Calculated properties

[r²SCAN] AuScAs2O7 (C2): field gradient Vzz (Sc) = -1.85 ×10²¹ V/m², field gradient's asymmetry (Sc) = 0.23, quadrupole coupling size (Sc) = 9.84 MHz, highest NQR line (Sc) = 2.10 MHz, field gradient Vzz (As) = 12.3 ×10²¹ V/m², field gradient's asymmetry (As) = 0.82